Ca2LaNbO6 (calcium lanthanum niobium oxide) [Pmm2] was studied in MACE-MPA-0 (machine-learned potential), where its unit-cell volume equals 176.0 Å³, its number of atoms in the cell equals 10 and its volume per atom equals 17.60 Å³.
LuAuO2 (lutetium gold oxide) [P6_3/mmc] was studied in N12, where its unit-cell volume (Z = 2) equals 124.2 Å³.
Within DFT-r2SCAN, the Ca-La-Y compound CaLaY [P4/nmm] is found to have a unit-cell volume of 229.9 Å³ and a number of atoms in the cell of 6.
Within DFT-r2SCAN, Zr4Nb2Au3C3 (zirconium niobium gold carbide) [C2/c] is found to have a unit-cell volume (Z = 4) of 781.9 Å³.
Within r²SCAN+D3(BJ), Hf2ZrTiSe8 [P2/m] is found to have a unit-cell volume of 294.1 Å³ and a number of formula units Z of 1.
Within GFN1-xTB (tight binding), InGa5N6 (indium gallium nitride) [P3m1] is found to have a unit-cell volume of 163.0 Å³ and a number of atoms in the cell of 12.
Within DFT-r2SCAN, Ba2PuN3 (barium plutonium nitride) [Cmcm] is found to have a unit-cell volume (24 atoms) of 499.7 Å³.
Within SevenNet-l3i5 (machine-learned potential), SrFeOsO6 (strontium iron osmium oxide) [P312] is found to have a unit-cell volume (9 atoms) of 126.9 Å³.
Within DFT-PBE, rock salt LaTe is found to have a unit-cell volume (8 atoms) of 272.6 Å³.
AgGaTe2 (silver gallium telluride) [P-4m2] was studied in PET-MAD-S 1.6 (machine-learned potential), where its unit-cell volume (4 atoms) equals 123.1 Å³ and its volume per atom equals 30.77 Å³.
Ga1 In1 S1 Se1 [R3m] was studied in SevenNet-0+D3(BJ) (machine-learned potential), where its unit-cell volume (hexagonal axes) equals 308.5 Å³ and its number of formula units Z equals 3.
HgFePuO6 [P-31c] was studied in r²SCAN+U, where its unit-cell volume (18 atoms) equals 238.9 Å³.
Within r²SCAN+rVV10, the Th-Pt-Au compound ThPtAu [P-6m2] is found to have a unit-cell volume of 65.82 Å³ and a number of atoms in the cell of 3.
Within r²SCAN+rVV10, RbNaMg2Br6 [C2/c] is found to have a unit-cell volume of 1370 Å³ and a number of formula units Z of 4.
Within PET-MAD-S 1.6 (machine-learned potential), TaNb2C3 (tantalum niobium carbide) [I4/mmm] is found to have a unit-cell volume of 135.2 Å³ and a number of formula units Z of 2.
SrAgIn2Ge (strontium silver indium germanide) [I4mm] was studied in DFT-HSE06, where its unit-cell volume (10 atoms) equals 251.1 Å³.
Ge1 Na1 Np1 O6 [P312] was studied in DFT-r2SCAN, where its unit-cell volume (Z = 1) equals 119.2 Å³.
the Sr-Y-Au-Zn compound SrYAu2Zn2 [C2/m] was studied in SOGGA11, where its unit-cell volume equals 293.7 Å³ and its number of formula units Z equals 2.
In2Sc3P5 (indium scandium phosphide) [C2/m] was studied in r²SCAN+D3(BJ), where its unit-cell volume (Z = 2) equals 388.9 Å³.
ZrTi3NbN5 (zirconium titanium niobium nitride) [I4mm] was studied in MACE-MPA-0 (machine-learned potential), where its unit-cell volume (20 atoms) equals 210.2 Å³ and its volume per atom equals 10.51 Å³.
CaAl2Si2 (calcium aluminum silicide) [P-3m1] was studied in DFT-r2SCAN, where its unit-cell volume (5 atoms) equals 105.3 Å³.
Within GFN1-xTB (tight binding), As1 B2 N1 [P-4m2] is found to have a unit-cell volume of 38.25 Å³, a number of atoms in the cell of 4 and a volume per atom of 9.562 Å³.
HgF2·H2O [Pcca] was studied in r²SCAN+rVV10, where its unit-cell volume (48 atoms) equals 490.1 Å³.
Within DFT-r2SCAN, Ca5SSe4 [Immm] is found to have a unit-cell volume (20 atoms) of 510.4 Å³.